Simulation summary

actinium manganese arsenide (AcMn2As2) in I4/mmm, No. 139 was studied in r2SCAN, where its largest atomic magnetic moment equals 3.82 Bohr magnetons, its saturation magnetic polarisation Js equals 0.00 T, its absolute value of the spin polarization at EF equals 0.0 % and its energy by which FM order is favored over the best competing order equals -252 meV per magnetic atom.
strontium titanium vanadium oxide (Sr2TiVO6) in P4/mbm, No. 127 was studied in r²SCAN+U, where its largest atomic magnetic moment equals 0.78 Bohr magnetons, its saturation magnetic polarisation Js equals 0.00 T and its energy by which FM order is favored over the best competing order equals -1 meV per magnetic atom.
Within r²SCAN+U, MgFeMo2O8 in P1 is found to have a largest atomic magnetic moment of 3.39 Bohr magnetons, a saturation magnetic polarisation Js of 0.00 T and an energy by which FM order is favored over the best competing order of -4 meV per magnetic atom.
Within r²SCAN+U, sodium iron aluminum fluoride (NaFeAlF7) in Imma, No. 74 is found to have a largest atomic magnetic moment of 4.10 Bohr magnetons, a saturation magnetic polarisation Js of 0.00 T and an energy by which FM order is favored over the best competing order of -38 meV per magnetic atom.